DFT results

When orthorhombic Rb2Mn3S4 in #69 is calculated with HSE06, the calculated min. direct gap is 0.86 eV.
We ran HSE06 on tetragonal Cs2TcI5 in #123 and found that its calculated min. direct gap is 1.40 eV.